Calculated properties

PBEsol gives GaZnNi4Hf2 (P-31m, #162) a unit-cell volume of 332.3 Å³, a number of formula units Z of 3 and a volume per atom of 13.85 Å³.
PBEsol predicts that ordered Mg0.5Zn0.5Se0.25Te0.75 (P-4m2, #115) has a unit-cell volume of 231.6 Å³ and a number of atoms in the cell of 8.
r2SCAN gives ScTiN2 (R-3m) a unit-cell volume (hexagonal axes, Z = 3) of 123.6 Å³.
r2SCAN predicts that ZnNi2Si2 (P-3m1, #164) has a unit-cell volume (Z = 1) of 62.30 Å³ and a volume per atom of 12.46 Å³.
HSE06 predicts that Ca3Al2O6 (R-3) has a unit-cell volume (hexagonal axes) of 1361 Å³, a number of atoms in the cell of 99 and a volume per atom of 13.75 Å³.
PBEsol predicts that ordered Cd0.5Mg0.5S0.5Se0.5 (Pmm2, #25) has a unit-cell volume (4 atoms) of 103.9 Å³.
PBEsol gives SnHfO4 (Cmmm, #65) a unit-cell volume (Z = 2) of 150.1 Å³.
PET-OMat-S (machine-learned potential) predicts that V2MnSrK2O8 (P-3m1, #164) has a unit-cell volume of 210.5 Å³, a number of atoms in the cell of 14 and a volume per atom of 15.03 Å³.
r2SCAN gives Nb12CrO10 (P4/mmm, #123) a unit-cell volume (23 atoms) of 297.6 Å³ and a volume per atom of 12.94 Å³.
r2SCAN+SOC predicts that Sn2PbHgTe4 (P2/m, #10) has a unit-cell volume of 254.3 Å³ and a number of atoms in the cell of 8.
r2SCAN+rVV10 gives BiSeI (Pnma, #62) a unit-cell volume (Z = 4) of 408.5 Å³.
r2SCAN+rVV10 gives VLiO3 (Ama2, #40) a unit-cell volume (20 atoms) of 257.0 Å³ and a volume per atom of 12.85 Å³.
r2SCAN predicts that Cu5Hg (P4/mmm, #123) has a unit-cell volume (6 atoms) of 78.26 Å³.
optB86b-vdW gives ordered W0.5Mo0.5C (P-6, #174) a unit-cell volume of 133.3 Å³, a number of atoms in the cell of 12 and a volume per atom of 11.11 Å³.
PBEsol predicts that AlKSeS (C2, #5) has a unit-cell volume (16 atoms) of 444.8 Å³ and a volume per atom of 27.80 Å³.
PBEsol gives Pd3Hf (Pm-3m, #221) a unit-cell volume (4 atoms) of 61.93 Å³ and a volume per atom of 15.48 Å³.